{"compound": "KLi2NpBr6", "space_group": "No. 146", "method": "r2SCAN+U", "EFG Vzz (K) [×10²¹ V/m²]": 0.83, "EFG asymmetry (K)": 0.00, "magnitude of the K quadrupole coupling constant [MHz]": 1.21, "highest ν_NQR(K) [MHz]": 0.603}
{"compound": "USn3", "space_group": "Pm-3m", "experiment": "Debye temperature 250 K (powder, Mössbauer lattice temperature at the Sn site, using bare 119Sn mass, 119Sn Mössbauer spectroscopy)", "method": "r2SCAN", "remark": "metallic, and in good metals electrons carry most of the heat", "bulk-to-shear modulus ratio": 2.15, "compressional wave velocity [km/s]": 3.29, "transverse acoustic velocity [km/s]": 1.77, "Debye sound velocity vD [km/s]": 1.97, "Debye temp. [K]": 200, "minimal lattice thermal conductivity (k_min) [W m⁻¹ K⁻¹]": 0.44}
{"compound": "Cm2Ti2O5S2", "space_group": "No. 139", "method": "r2SCAN", "magnitude of the S quadrupole coupling constant [MHz]": 2.05, "highest ν_NQR(S) [MHz]": 1.02}
{"compound": "MgPd3Al3", "space_group": "R-3m", "method": "r2SCAN", "absorptive part of the interband relative permittivity at 3 eV": 7.8, "absorptive part of the interband relative permittivity at 5 eV": 6.6}
{"compound": "(SiO2)0.69(GeO2)0.31 glass", "method": "r2SCAN+rVV10", "remark": "a learned potential made the glass", "electronic dielectric constant": 2.29, "ε_static": 4.32}
{"compound": "LaZn3P3", "space_group": "No. 176", "method": "r2SCAN", "hull distance [meV/atom]": 33, "crystal binding energy relative to isolated atoms [eV per atom]": 3.37, "D_calc [g/cc]": 4.52}
{"compound": "LaYRhIr", "space_group": "No. 216", "method": "r2SCAN", "density of states at the Fermi level with spin-orbit coupling [per eV per atom]": 0.41, "spin-orbit-corrected cohesive energy E_coh [eV per atom]": 5.62}
{"compound": "Rb2(PF6)Cl", "space_group": "C2/m", "method": "r2SCAN shifted to the HSE06 gap", "refractive index n (λ → ∞)": 1.44, "optical dielectric constant": 2.09, "index of refraction at 589 nm": 1.45, "optical birefringence (λ → ∞)": 0.014, "birefringence value (Δn) at λ = 589 nm": 0.015, "Abbe's number": 73}
{"compound": "BaLa2ZnS5", "space_group": "No. 140", "system": "at 300 K", "method": "r2SCAN", "κph ∥ a [W m⁻¹ K⁻¹]": 1.4, "κL,b [W m⁻¹ K⁻¹]": 1.4, "lattice thermal conductivity κl in the c direction [W m⁻¹ K⁻¹]": 1.4}
{"compound": "PtSn2", "space_group": "No. 58", "method": "r2SCAN", "absorptive part of the interband relative permittivity at 3 eV": 18, "absorptive part of the interband relative permittivity at 5 eV": 6.4}
{"compound": "crystalline Ta3TiN4 on amorphous HfO2 with 7 O/nm² between them", "method": "r2SCAN", "remark": "a learned potential made the glass; this method failed its lab check", "effective workfunction Φ_eff [eV]": 5.016}
{"compound": "K2TeI4Cl2", "space_group": "No. 12", "method": "r2SCAN+rVV10", "band center ε_5p − E_VBM of occupied I states [eV]": -1.37, "3p-projected electron count per Cl site in the occupied bands": 5.5, "band center ε_3p − E_VBM of occupied Cl states [eV]": -2.43}